Calculated properties

crystal	symmetry	case	theory	remark	result
Tl3CoCl5	I4/mcm	-	r2SCAN+U+rVV10	-	bulk modulus 24 GPa
ZnIn2GeO6	R-3	-	DFT (PBEsol)	doubtful	κL along the c axis at 300 K 3.263 W m⁻¹ K⁻¹
(110) Sr4CaTe5 surface	I4/mmm	9.8-Å-thick slab	N12	-	calculated band gap 1.84 eV
Ca5N2SeS	Cm	-	HLE17	-	electron effective mass m* 0.48 m0
Sr2PtAl7	P-4m2	-	r2SCAN meta-GGA	-	mean atomic volume 21.2 A^3/atom
C2H10F7N2Ta	C2/c	-	r2SCAN+rVV10	-	cohesive energy including spin-orbit coupling 4.35 eV/atom
Zr6CI14	Cmce	-	r2SCAN+rVV10	-	Zr 4d electron count per atom (filled states) 2.9; occupied Zr 4d band centre relative to the VBM -2.40 eV; C 2p electron count per atom (filled states) 3.3; occupied C 2p band centre relative to the VBM -3.10 eV; I 5p electron count per atom (filled states) 5.2; occupied I 5p band centre relative to the VBM -2.77 eV
ZnNi9O10	P-1	-	r2SCAN+U	-	r.m.s. amplitude of vibration of oxygen parallel to the a axis at 298 K 0.069 angstrom; rms vibrational amplitude of O in the b direction at 298 K 0.069 angstrom; rms thermal displacement of O atoms parallel to c at 298 K 0.069 angstrom
Ti-ended Ti5Si3 (0001)/Cu (111) interface	-	-	r2SCAN+rVV10	-	separation work 2.94 J m⁻²; min(W_sep, 2γ_metal) 2.94 J m⁻²; Young contact angle θY 54 degrees; equilibrium interface separation deq 1.58 angstrom
Y2CoNi3Si4	P-4m2	-	r2SCAN meta-GGA	-	electric field gradient Vzz at Y 2.63 ×10²¹ V/m²; EFG asymmetry (Y) 0.21; electric field gradient Vzz at Co -2.32 ×10²¹ V/m²; EFG asymmetry (Co) 0.00; magnitude of the Co quadrupole coupling constant 23.5 MHz; highest NQR transition frequency for Co 5.05 MHz
C9H11BBrF4FeO2Sb	P-1	-	r2SCAN+rVV10	-	E_above_hull 154 meV/atom; cohesive energy Ec 4.72 eV/atom; theoretical density 2.42 g/cm³; formation energy per atom including spin-orbit coupling -0.720 eV/atom
Ac3OsBr3	P2_1/m	-	r2SCAN+rVV10	-	N(EF) with SOC 0.06 per eV per atom
SrCu3Ti4O12	Im-3	-	r2SCAN meta-GGA	-	enthalpy of formation -2.57 eV/atom
LaMn3Ge2	P6_3/mmc	-	r2SCAN + spin-orbit coupling	-	anisotropy constant K 0.78 MJ/m³; magnetic anisotropy energy (MAE) 0.19 meV per magnetic atom; μ₀H_a 6.2 T; κ (magnetic hardness) 3.12; upper bound on (BH)_max 20 kJ/m³; net spin magnetization 0.32 T
Al2SbP	I-42d	-	AMSET without the carriers' screening of phonons (r2SCAN's bands fitted to HSE06's, with spin-orbit coupling)	-	ratio of POP to total scattering rate for holes in the pristine crystal at T = 600 K 86 %; p-type power factor anisotropy at 600 K (AMSET, best-axis peak over worst-axis value at the same doping) 1.2; (S²σ)_max for hole doping along the highest-PF axis (AMSET, T = 600 K) 35.7 μW/(cm K²); p-type conductivity at p = 10¹⁹ cm⁻³ and 600 K (AMSET) 50 S/cm; hole mobility at p = 10¹⁹ cm⁻³ and 600 K (AMSET) 31 cm2/V·s
La3Au2Al7	R-3m	-	r2SCAN meta-GGA	-	shear modulus G 52.0 GPa; Young's modulus of elasticity 130 GPa; transverse contraction ratio 0.25; theoretical density 6.58 g/cm³; hydrostatic bulk modulus 84.8 GPa; AU 0.15
Ba6Pd2I3Cl	C2/m	-	r2SCAN+rVV10	-	distance between the nearest barium and palladium atoms 3.15 angstrom; distance between the nearest barium and chlorine atoms 3.28 angstrom; distance between the nearest barium and iodine atoms 3.58 angstrom
amorphous Si-Al-Y-O-N (cation ratio Si:Al:Y = 65:22:13, N/(N+O) = 0.48)	-	-	r2SCAN+rVV10	a learned potential made the glass	density (d) 3.268 g/cm³; Young's modulus of elasticity 161.150 GPa; average coordination number of the cations 4.402; mean bond length 1.862 angstrom; energy of formation ΔEf -2.176 eV/atom
AgInMo2O8	P-3m1	-	r2SCAN meta-GGA	-	electron eff. mass (ab plane) 2.2 m0; me* along c 11 m0
Sc6As5S	C2/m	-	r2SCAN meta-GGA	-	ε1 at 633 nm 10; imaginary permittivity ε″ at 633 nm 11
Mg(NO3)2·2H2O	P2_1/c	-	r2SCAN+rVV10	-	r.m.s. amplitude of vibration of magnesium parallel to the a axis at 298 K 0.098 angstrom; rms vibrational amplitude of Mg in the b direction at 298 K 0.114 angstrom; rms thermal displacement of Mg atoms parallel to c at 298 K 0.105 angstrom; r.m.s. amplitude of vibration of nitrogen parallel to the a axis at 298 K 0.111 angstrom; rms vibrational amplitude of N in the b direction at 298 K 0.114 angstrom; rms thermal displacement of N atoms parallel to c at 298 K 0.105 angstrom
Sn6As2TeSe3	C2/m	-	r2SCAN+rVV10	-	enthalpy of formation -0.25 eV/atom
amorphous Si82Al18 oxide	-	-	a learned potential	-	mass per unit volume 2.248 g/cm³; atom density 67.419 atoms/nm³; average coordination number of the cations 4.015
C13H8BrNOS	P2_1	-	r2SCAN+rVV10	-	calculated minimum direct energy gap 2.51 eV
rock-salt InN	Fm-3m	electrons	HSE06 + spin-orbit coupling	-	highest power factor normalised by the relaxation time at 300 K 1.3 ×10¹⁰ W/(m K² s); highest power factor normalised by the relaxation time at 600 K 3.6 ×10¹⁰ W/(m K² s); highest power factor normalised by the relaxation time at 900 K 6.5 ×10¹⁰ W/(m K² s)
(HCl)2(SeCl4)	C2/c	-	r2SCAN+rVV10	-	DOS effective mass md* of the conduction band 6.7 m0; CB effective density of states at 300 K 4.4e+20 cm⁻³; energy difference between the first and second conduction bands 0.00 eV; valence-band hole effective mass 3.7 m0; hole DOS effective mass 4.9 m0; effective density of states in the valence band at 300 K 2.7e+20 cm⁻³
LiHf3Re2	P-3m1	-	DFT (PBEsol)	-	mean atomic volume 17.1 A^3/atom
CaCu3Ir4O12	Im-3	-	HSE06 hybrid DFT	-	calculated single-spin-channel band gap 2.89 eV
Ti2Ni2Rh2GaAl	P-4m2	-	r2SCAN meta-GGA	-	electric field gradient Vzz at Ga 1.75 ×10²¹ V/m²; EFG asymmetry (Ga) 0.00; magnitude of the Ga quadrupole coupling constant 7.23 MHz; highest NQR transition frequency for Ga 3.61 MHz; electric field gradient Vzz at Al 0.27 ×10²¹ V/m²; EFG asymmetry (Al) 0.00
Y6SbTe2Se3	C2/m	-	r2SCAN+rVV10	-	spectral width of the hyperbolic regime 0.33 eV; interband ε2 averaged over 800–2500 nm 21
half-Heusler MgAuSn	F-43m	-	the Boltzmann equation for a metal (r2SCAN, scaled by Ziman's formula, with PBEsol's spin-orbit correction)	-	ρph(77 K) from Ziman's formula (r2SCAN, with any SOC correction) 1.53 micro-ohm cm
InAl2NAs2	P3m1	-	DFT (PBEsol)	-	DOS within ~0.2 eV of EF 0.121 states/eV per atom; C11 70.66 GPa; C12 88.56 GPa; C13 54.42 GPa; C33 177.3 GPa; C44 27.00 GPa